First-principles data

tetragonal Ba$_{2}$Pb$_{4}$HfO$_{8}$ (I4/mmm, no. 139)
functional: HSE06 hybrid DFT
remark: doubtful: the cell and its end members may not have kept one structure
energy of mixing from Ba6HfO8 and Pb6HfO8 in the Fm-3m structure: -11.99 meV/atom